First-principles data

## α-Ga4GeO8 (C2/m), Ga vacancy, site 4i at 0.46 0 0.28
r²SCAN with HSE06 band edges results
triple acceptor level (-3/-2) above E_v: 2.67 eV
triple acceptor level (-3/-2) below E_c: 1.58 eV

## m-O2Zr, substitutional C impurity at the O site neighboring interstitial F (C_{O}–F_{i})
r²SCAN results
remark: C_O–F_i(+2) can rearrange into a lower defect; C_O–F_i(0) can rearrange into a lower defect; the host may rearrange around C_O–F_i(0); C_O–F_i can rearrange into a lower defect
transition level (0/+2) above E_v: 2.19 eV

## YMn2O5 (yttrium manganese oxide) (#55)
r²SCAN+U results
Y-projected mean phonon frequency: 184 cm-1
Mn-projected mean phonon frequency: 323 cm-1
O-projected mean phonon frequency: 462 cm-1

## Ti2NbSb (titanium niobium antimonide), film, in (110) orientation,, film thickness ~10 Å, plane indexed on the ordered lattice
HSE06 results
computed VBM–CBM gap: 0.00 eV

## YSbSe3 (P21/m), Sb on Y's site, in the growth that favours it most
r²SCAN+rVV10 with HSE06 band edges results
remark: further charges may be stable
charge-state 0 formation energy (E_F at the VB maximum): 0.01 eV

## half-Heusler BiHoPd, substitutional Te impurity at the Bi site (Te_{Bi})
r²SCAN with HSE06 band edges results
remark: 4f levels left out
donor level (0/+1) above E_v: 0.14 eV
donor level (0/+1) below E_c: 0.00 eV

## Ta-V-Cr-Ga compound TaVCr4Ga2 (#139)
r²SCAN results
remark: doubtful; without LO-TO splitting
ω_max(Γ): 294 cm-1

## SrCdP4O12 (P21/c)
r²SCAN results
C11: 124 GPa
C12: 26.0 GPa
C13: 27.8 GPa
C22: 85.6 GPa
C23: 39.1 GPa
C33: 78.2 GPa